{"formula": "AgScSn2", "sg": "P4/mmm", "xc": "DFT (r2SCAN)", "mean ε2 of the transitions between bands from 800 to 2500 nm": 41.3, "mean absorption of a small sphere in water from 700 to 1350 nm [μm² per μm³]": 4.7, "mean absorption of a small sphere in water from 400 to 700 nm [μm² per μm³]": 14.8}